Zn3In2O6 in P21/m, (001) surface, slab: large / the study of adsorption in HSE06 (starting from r2SCAN's structures) / adsorption energy of CO by HSE06: -0.09 eV